Simulation summary

Within DFT-PBEsol, TaNb (Cmmm) is found to have a conventional cell volume of 70.39 Å³ and a number of formula units Z of 2.
Within r²SCAN+rVV10, ZnSnSe2 (I4/mcm) is found to have a volume of the conventional unit cell of 356.8 Å³ and a number of formula units Z of 4.
Within PET-OMAD-S (machine-learned potential), GeS (R3m, rhombohedral) is found to have a volume of the conventional unit cell (hexagonal axes, 6 atoms) of 117.0 Å³.
MgMnBi2 (P-3m1, trigonal) was studied in DFT-r2SCAN, where its unit cell volume (4 atoms) equals 103.7 Å³ and its volume per atom equals 25.92 Å³.